[r2SCAN meta-GGA] intermetallic YZrGa3 (space group Cmcm): unscreened plasma energy of free electrons = 3.34 eV, least unscreened plasma energy over polarisations = 1.96 eV, lowest plasmon = 14.57 eV, sunlight absorbed by an opaque piece = 49 %, daylight through a 10 nm film = 30 %, width of hyperbolic range = 0.00 eV
[HSE06 hybrid DFT] Pd6AsS (space group P21/c): volume = 16 Å³ per atom
[r2SCAN+rVV10] potassium terbium cadmium telluride (KTbCdTe3) (space group Cmcm): formation energy = -1.3 eV per atom
[r2SCAN meta-GGA] Li2MgGa (space group F-43m): bulk modulus = 37 GPa